First-principles data

tetragonal Hg2GeTe4 (I-42m, no. 121) by DFT-PBEsol => median photon energy hν for optical transitions 2.575 eV
rhombohedral Ti5Al2C3 (0001)/columbite-type CaNb2O6 (010) interface by r2SCAN+rVV10 (remark: this method failed a lab check: work of separation) => work of separation W_sep 2.94 J m-2
monoclinic V2O5 (C2/m, no. 12), at 300 K by r2SCAN+rVV10 => median mean free path of heat-carrying phonons 22 nm, median velocity of the phonons responsible for heat conduction 3.3 km s⁻¹, median lifetime of heat-carrying phonons 6.2 ps
monoclinic Ba2Y(BO3)2Cl (P2_1/m, no. 11) by DFT (r2SCAN) => ΔE_hull 0.0 meV atom⁻¹, cohesive energy Ec 6.44 eV per atom, D_calc 4.47 g/cc
tetragonal Ti2Pt2AlSb (I-42d, no. 122) by DFT (r2SCAN) (remark: signs depend on the cell's orientation) => piezoelectric constant e14 0.22 C m⁻², piezoelectric constant e36 0.27 C m⁻²
tetragonal Sc3As (I-4, no. 82) by DFT (r2SCAN) => plasma frequency 1.30 eV, root-mean-square Fermi velocity 1.33 ×10⁵ m/s, lowest Drude plasma frequency 0.92 eV, maximum plasma frequency 1.85 eV
trigonal SrGeSeO6 (P-31c, no. 163) by DFT (r2SCAN) => ΔHf -1.7 eV per atom
CuAu-I-type MnPt (001)/cubic Fe (100) interface by r2SCAN+rVV10 => shortest nearest-neighbor distance across the interface 2.58 angstrom
hexagonal Y5NiPb3 (P6_3/mcm, no. 193) by DFT (r2SCAN) => stiffness matrix element C11 129 GPa, stiffness matrix element C12 46.3 GPa, stiffness matrix element C13 36.2 GPa, stiffness matrix element C33 85.8 GPa, stiffness matrix element C44 35.1 GPa
ζ-Fe2N-type W2C by DFT (r2SCAN) => percent change in lattice parameter a per 1% change in volume 0.29, Δb/b (%) per 1% ΔV/V 0.36, Δc/c (%) per 1% ΔV/V 0.35
orthorhombic Sr3VN3 (Cmcm, no. 63), at 600 K by DFT (r2SCAN) => 50% thermal conductivity accumulation frequency 42 1/cm, 90% thermal conductivity accumulation frequency 208 1/cm
C10H6Tl2F4N4 (C2/m), at 3 GPa by PBEsol+D3(BJ) (remark: doubtful) => harmonic average of the effective mass of holes over crystal directions 2.049 m_e
Fm-3m ZrC(100) on Pbam Bi2Al4O9(010) by r2SCAN+rVV10 with HSE06 band edges (remark: this method failed a lab check: a barrier's change between two metals on one substrate) => n-SBH 1.15 eV, p-SBH 2.71 eV
monoclinic Pd7As2Se2 (C2/m, no. 12) by DFT (r2SCAN) => real part of the dielectric function at 633 nm -4.1, imaginary dielectric function ε2(633 nm) 17
BaY2O4 (Pnma) by DFT (r2SCAN) => static k value 18
TiAg2 (P6/mmm) by DFT-PBEsol => elastic stiffness coefficient c13 55.22 GPa, elastic stiffness coefficient c33 283.3 GPa, elastic stiffness coefficient c44 22.00 GPa, direction-averaged Drude plasma frequency 4.715 eV, ħω_p,ab 4.198 eV, Drude plasma frequency for light polarized along c 5.606 eV